| Crystal | Space group | Theory | Remark | Result |
|---|---|---|---|---|
| C2H9GaN2 | Cc | r²SCAN+rVV10 | - | elastic constant (C11) 16.4 GPa; elastic constant (C12) 3.4 GPa; elastic constant (C13) 2.6 GPa; elastic constant (C22) 25.2 GPa; elastic constant (C23) 6.8 GPa; elastic constant (C33) 17.4 GPa |
| TbP5O14 | P21/c | r2SCAN meta-GGA | 4f levels left out | energy above hull 0.0 meV/atom; density 3.58 g/cm³ |